Within r2SCAN, Nb1 O4 Sc1 (Pnc2) is found to have a heat capacity C$_{v}$ at 50 K of 10.2 J/(mol K), a heat capacity C$_{v}$ at 100 K of 39.0 J/(mol K), a heat capacity C$_{v}$ at 200 K of 86.4 J/(mol K), a heat capacity C$_{v}$ at 298 K of 111.6 J/(mol K), a heat capacity C$_{v}$ at 600 K of 138.0 J/(mol K) and a heat capacity C$_{v}$ at 1000 K of 145.2 J/(mol K).
Ir1 Ni2 Sr1 (R3m) was studied in r2SCAN, where its ΔE$_{hull}$ equals 49 meV atom⁻¹, its cohesive energy E$_{c}$ equals 4.69 eV/atom, its electronic density of states at the Fermi level N(E$_{F}$) equals 0.70 per eV per atom, its bare Sommerfeld coefficient equals 6.64 mJ/(mol K²), its D$_{calc}$ equals 8.34 g/cc and its formation energy with SOC equals -0.133 eV/atom.
Al6 Co1 Ru5 (Immm) was studied in r2SCAN, where its ΔE$_{hull}$ equals 9 meV atom⁻¹, its cohesive energy E$_{c}$ equals 5.49 eV/atom, its electronic density of states at the Fermi level N(E$_{F}$) equals 0.79 per eV per atom, its bare Sommerfeld coefficient equals 22.2 mJ/(mol K²) and its D$_{calc}$ equals 7.72 g/cc.
Cr1 Ni6 Zn3 (P2$_{1}$/m) was studied in r2SCAN, where its ΔE$_{hull}$ equals 34 meV atom⁻¹, its cohesive energy E$_{c}$ equals 3.70 eV/atom, its electronic density of states at the Fermi level N(E$_{F}$) equals 0.78 per eV per atom, its bare Sommerfeld coefficient equals 18.5 mJ/(mol K²) and its D$_{calc}$ equals 8.77 g/cc.
Within r2SCAN, harmonic, HfSi2O6 (C2/c) is found to have a high-to-low edge ratio of the lowest-lying vibrational band gap at the r2SCAN level (1 if no gap opens) of 1, a r2SCAN zero-point vibrational energy of 92.6 meV atom⁻¹ and a phonon entropy at 298 K calculated with r2SCAN of 138.6 J/(mol K).
Ni5 Se8 Zn1 (F$\bar{4}$3m) was studied in r2SCAN, where its ΔE$_{hull}$ equals 46 meV atom⁻¹, its cohesive energy E$_{c}$ equals 3.60 eV/atom, its electronic density of states at the Fermi level N(E$_{F}$) equals 0.46 per eV per atom, its bare Sommerfeld coefficient equals 15.1 mJ/(mol K²) and its D$_{calc}$ equals 6.34 g/cc.
Br7 Mn2 Rb3 (I4/mmm) was studied in harmonic phonons (r2SCAN, with PBEsol+U's Born charges), where its high-to-low edge ratio of the lowest-lying vibrational band gap at the r2SCAN level (1 if no gap opens) equals 1, its r2SCAN zero-point vibrational energy equals 15.7 meV atom⁻¹, its phonon entropy at 298 K calculated with r2SCAN equals 614 J/(mol K) and its harmonic heat capacity at 298 K by r2SCAN equals 294 J/(mol K).
Within r2SCAN, SrAl2S4 (Cccm) is found to have a heat capacity C$_{v}$ at 50 K of 36.4 J/(mol K), a heat capacity C$_{v}$ at 100 K of 81.2 J/(mol K), a heat capacity C$_{v}$ at 200 K of 130.2 J/(mol K), a heat capacity C$_{v}$ at 298 K of 150.5 J/(mol K), a heat capacity C$_{v}$ at 600 K of 168.0 J/(mol K) and a heat capacity C$_{v}$ at 1000 K of 172.2 J/(mol K).
Au1 Ba1 Sb1 Sr1 (F$\bar{4}$3m) was studied in r2SCAN+rVV10, where its heat capacity C$_{v}$ at 50 K equals 67.6 J/(mol K), its heat capacity C$_{v}$ at 100 K equals 89.2 J/(mol K), its heat capacity C$_{v}$ at 200 K equals 96.8 J/(mol K), its heat capacity C$_{v}$ at 298 K equals 98.4 J/(mol K), its heat capacity C$_{v}$ at 600 K equals 99.6 J/(mol K) and its heat capacity C$_{v}$ at 1000 K equals 99.6 J/(mol K).
Ga1 Ge1 La1 Ni2 (P4/nmm) was studied in r2SCAN, where its ΔE$_{hull}$ equals 0.0 meV atom⁻¹, its cohesive energy E$_{c}$ equals 4.65 eV/atom, its electronic density of states at the Fermi level N(E$_{F}$) equals 0.80 per eV per atom, its bare Sommerfeld coefficient equals 9.45 mJ/(mol K²) and its D$_{calc}$ equals 7.71 g/cc.
amorphous Al82Zr13Ta5 oxide was studied in r2SCAN+rVV10 (remark: a learned potential made the glass), where its vibrational entropy S$_{vib}$ at 300 K equals 1.70 k_B per atom and its ZPE equals 86.8 meV atom⁻¹.
Cd1 Ge1 P1 Sb1 Sn1 (P1) (element: Cd) was studied in r2SCAN, harmonic, at constant volume, where its harmonic heat capacity at 298 K by r2SCAN equals 118.5 J/(mol K).
Within r2SCAN+rVV10, H1 Li3 O4 Te1 (P2$_{1}$/m) is found to have a S$_{vib}$(50 K) of 11.7 J/(mol K), a S$_{vib}$(100 K) of 37.8 J/(mol K), a S$_{vib}$(200 K) of 97.2 J/(mol K), a S$_{vib}$(298 K) of 153.0 J/(mol K), a S$_{vib}$(600 K) of 279.0 J/(mol K) and a S$_{vib}$(1000 K) of 383.4 J/(mol K).
Ca2MgBiSb (Cmc21) was studied in r2SCAN+rVV10, where its S$_{vib}$(50 K) equals 31.0 J/(mol K), its S$_{vib}$(100 K) equals 79.5 J/(mol K), its S$_{vib}$(200 K) equals 150.5 J/(mol K), its S$_{vib}$(298 K) equals 197.0 J/(mol K), its S$_{vib}$(600 K) equals 282.0 J/(mol K) and its S$_{vib}$(1000 K) equals 345.5 J/(mol K).
MgZrN2 (R-3m) was studied in r2SCAN, where its direction-averaged CLTE at 300 K equals 8.979 ppm/K, its average Grüneisen parameter at 300 K equals 1.854, its isobaric heat capacity at 300 K equals 77.20 J/(mol K) and its entropy at 298.15 K equals 66.56 J/(mol K).
K3 Mg2 Na1 Pb2 (Pm) was studied in r2SCAN, where its ΔE$_{hull}$ equals 31 meV atom⁻¹, its cohesive energy E$_{c}$ equals 1.80 eV/atom, its electronic density of states at the Fermi level N(E$_{F}$) equals 0.011 per eV per atom, its bare Sommerfeld coefficient equals 0.24 mJ/(mol K²), its D$_{calc}$ equals 3.30 g/cc and its formation energy with SOC equals -0.232 eV/atom.
Within r2SCAN, Mo2Ni3Si (Amm2) is found to have a ΔE$_{hull}$ of 91 meV atom⁻¹, a cohesive energy E$_{c}$ of 5.24 eV/atom, an electronic density of states at the Fermi level N(E$_{F}$) of 0.71 per eV per atom, a bare Sommerfeld coefficient of 10.08 mJ/(mol K²) and a D$_{calc}$ of 9.10 g/cc.
Within r2SCAN, C12 Co8 La21 Sn7 (Fm$\bar{3}$m) is found to have a ΔE$_{hull}$ of 0.0 meV atom⁻¹, a cohesive energy E$_{c}$ of 5.40 eV/atom, an electronic density of states at the Fermi level N(E$_{F}$) of 0.51 per eV per atom, a bare Sommerfeld coefficient of 57.6 mJ/(mol K²), a D$_{calc}$ of 6.50 g/cc and a formation energy with SOC of -0.518 eV/atom.
Within r2SCAN, Co2 Ge1 Sc2 (C2/c) is found to have a ΔE$_{hull}$ of 103 meV atom⁻¹, a cohesive energy E$_{c}$ of 4.74 eV/atom, an electronic density of states at the Fermi level N(E$_{F}$) of 0.39 per eV per atom, a bare Sommerfeld coefficient of 4.55 mJ/(mol K²) and a D$_{calc}$ of 5.95 g/cc.
Within r2SCAN, As8 Ga7 In1 (F$\bar{4}$3m) is found to have a heat capacity C$_{v}$ at 50 K of 112 J/(mol K), a heat capacity C$_{v}$ at 100 K of 240 J/(mol K), a heat capacity C$_{v}$ at 200 K of 344 J/(mol K), a heat capacity C$_{v}$ at 298 K of 373 J/(mol K), a heat capacity C$_{v}$ at 600 K of 392 J/(mol K) and a heat capacity C$_{v}$ at 1000 K of 397 J/(mol K).
Within PBEsol+DMFT, Pd1 V3 (Cmmm) is found to have a Sommerfeld constant of 13.216 mJ/(mol K²).
HfTiPd2Cu2Al2 (P-4m2) was studied in r2SCAN, where its ΔE$_{hull}$ equals 11 meV atom⁻¹, its cohesive energy E$_{c}$ equals 4.86 eV/atom, its electronic density of states at the Fermi level N(E$_{F}$) equals 0.42 per eV per atom, its bare Sommerfeld coefficient equals 7.92 mJ/(mol K²), its D$_{calc}$ equals 8.65 g/cc and its formation energy with SOC equals -0.581 eV/atom.
Within r2SCAN, LaMn8P5 (Pmmn) is found to have a ΔE$_{hull}$ of 55 meV atom⁻¹, a cohesive energy E$_{c}$ of 4.01 eV/atom, an electronic density of states at the Fermi level N(E$_{F}$) of 0.50 per eV per atom, a bare Sommerfeld coefficient of 16.7 mJ/(mol K²) and a D$_{calc}$ of 6.15 g/cc.
Nb4VMo (P-3m1) was studied in r2SCAN, where its ΔE$_{hull}$ equals 65 meV atom⁻¹, its cohesive energy E$_{c}$ equals 6.01 eV/atom, its electronic density of states at the Fermi level N(E$_{F}$) equals 1.06 per eV per atom, its bare Sommerfeld coefficient equals 15.06 mJ/(mol K²) and its D$_{calc}$ equals 8.49 g/cc.